DFT results

When Mn3Ag intermetallic (Cmcm, orthorhombic) is calculated with r2SCAN, the conventional cell volume (Z = 4) is 253.0 Å³.

We ran MACE-MPA-0 (machine-learned potential) on double perovskite La2CrFeO6 (R-3) (remark: not the ground state) and found that its cell volume (hexagonal axes, Z = 3) is 372.8 Å³.